First-principles data

compound & symmetry & theory & unit-cell volume (hexagonal axes) [Å³] & number of formula units Z \\
\hline
rhombohedral Ge7 Si3 & #160 & GFN1-xTB (tight binding) & 708.5 & 3 \\